{"compound": "intermetallic NbV4Cr5", "space_group": "P4/mmm", "method": "r2SCAN", "conventional cell volume [Å³]": 132.9, "number of atoms in the cell": 10, "volume per atom [Å³]": 13.29}
{"compound": "ZrRhCu", "space_group": "Cmcm", "method": "PBEsol", "volume of the conventional unit cell (12 atoms) [Å³]": 189.1}
{"compound": "lanthanum indium chloride (La4InCl5)", "space_group": "C2/m", "method": "r²SCAN+rVV10", "volume of the unit cell [Å³]": 611.2, "number of atoms in the cell": 20}
{"compound": "Hf2ZrCN2", "space_group": "P3m1", "method": "PET-MAD-S 1.6 (machine-learned potential)", "unit cell volume (6 atoms) [Å³]": 72.99, "volume per atom [Å³]": 12.17}
{"compound": "intermetallic Ir4Pt2AlCo5", "space_group": "I4/mmm", "method": "PBEsol", "remark": "doubtful", "cell volume V [Å³]": 304.6, "number of atoms in the cell": 24, "volume per atom [Å³]": 12.69}
{"compound": "Sr6Ti5IrV11MoO48", "space_group": "P1", "method": "r2SCAN", "cell volume V [Å³]": 1033, "number of formula units Z": 1}
{"compound": "intermetallic HfPt7", "space_group": "Fm-3m", "method": "LDA", "unit cell volume [Å³]": 486.9, "number of atoms in the cell": 32}
{"compound": "Rb4Ta3SbO12", "space_group": "R3m", "method": "HSE06", "unit cell volume (hexagonal axes) [Å³]": 783.0, "number of atoms in the cell": 60}
{"compound": "Rb6MgTl6Sn6", "space_group": "R-3", "method": "r2SCAN", "cell volume V (hexagonal axes, Z = 3) [Å³]": 2192}
{"compound": "SnSi2", "space_group": "P-3m1", "method": "PET-OMAD-S (machine-learned potential)", "unit-cell volume [Å³]": 144.4, "number of formula units Z": 2}
{"compound": "Mg3S2Se", "space_group": "R3m", "method": "SOGGA11-X", "conventional cell volume (hexagonal axes, Z = 3) [Å³]": 431.4}
{"compound": "calcium scandium oxide (Ca3Sc4O9)", "space_group": "R3", "method": "r2SCAN", "conventional cell volume (hexagonal axes, 48 atoms) [Å³]": 620.1}